{"formula": "ZrTi5Co4Si6", "sg": "Amm2", "xc": "HSE12s", "conventional cell volume [Å³]": 431.7, "number of atoms in the cell": 32}
{"formula": "Pb3Zn3S2Se4", "sg": "P4mm", "xc": "r²SCAN", "volume of the unit cell [Å³]": 293.3, "number of atoms in the cell": 12}
{"formula": "MgHf3N4", "sg": "Pm-3m", "xc": "r²SCAN", "volume of the unit cell (Z = 1) [Å³]": 90.24}
{"formula": "Hf2Ni2AlSb", "sg": "I-42d", "xc": "HSE", "volume of the conventional unit cell [Å³]": 427.9, "number of atoms in the cell": 24}
{"formula": "C15 TaCo2", "sg": "Fd-3m", "xc": "r²SCAN", "volume of the conventional unit cell (Z = 8) [Å³]": 308.2}
{"formula": "calcium zinc oxysulfide (CaZnOS)", "sg": "P63mc", "xc": "r²SCAN", "cell volume V (8 atoms) [Å³]": 138.1}
{"formula": "CsRbAg6Te4", "sg": "C2/m", "xc": "r²SCAN", "unit cell volume [Å³]": 911.1, "number of formula units Z": 2}
{"formula": "ordered InSb0.125As0.875", "sg": "F-43m", "xc": "r2SCAN+rVV10", "unit cell volume [Å³]": 1851, "number of atoms in the cell": 64}
{"formula": "Sc2N", "sg": "I41/amd", "xc": "GGA-PBEsol", "unit-cell volume [Å³]": 187.0, "number of atoms in the cell": 12}
{"formula": "Sb6Se2Te7", "sg": "Cm", "xc": "HSE06+D3", "volume of the unit cell (Z = 2) [Å³]": 932.6}
{"formula": "Pd2Si", "sg": "P-62m", "xc": "revTPSS", "unit cell volume (Z = 3) [Å³]": 124.6, "volume per atom [Å³]": 13.84}
{"formula": "K4AgAuSb2", "sg": "C2/m", "xc": "PET-OMat-S+D3(BJ) (machine-learned potential)", "unit-cell volume (Z = 2) [Å³]": 520.4, "volume per atom [Å³]": 32.53}